DFT results

formula, symmetry, case, method, result
C6I6, P21/c, -, rVV10, harmonic average of the effective mass of holes over crystal directions 1.343 m0
Li2Cu2HfTe4, C2/m, -, HSE06, computed Eg (with SOC) 0.00 eV
Cu2NiTe2, P21/m, -, r2SCAN, V/N 18.9 A^3/atom
LaPt2Al2, P4/mmm, fixed LaPt2Zn2 cell, MACE-MPA-0 (machine-learned potential), frequency of the lowest Γ-point optical mode (negative values denote imaginary frequencies) 80.40 cm^-1
Hf3NiPd2Al3, P-62m, -, r2SCAN, "plasma energy 3.07 eV; vF,rms 5.03 ×10⁵ m/s; ρ0 × λ 26.7 ×10⁻¹⁶ Ω m²; lowest Drude plasma frequency 1.06 eV; ωp,max 5.11 eV; ρ × λ (best axis) 9.72 ×10⁻¹⁶ Ω m²"
Ca2GaAl, Cmcm, "In_Al, 1 of 8 replaced", PBEsol, substitution energy -0.22 eV
neodymium oxytelluride, I4/mmm, calculated at 300 K, r2SCAN, frequency ω at which the normalized cumulative κL of 100 nm grains reaches 50% 84 cm^-1; frequency ω at which the normalized cumulative κL of 100 nm grains reaches 90% 394 cm^-1
Mn2Te2Se, R-3m, -, r2SCAN+rVV10, exfoliation energy per unit area 21.4 meV/Å²; per-atom exfoliation energy 54 meV atom⁻¹; exfoliation energy E_exf referenced to a more stable stacking sequence 22.4 meV/Å²; monolayer density of states at the Fermi level 0.31 per eV per atom; work function W of the 2D sheet 5.17 eV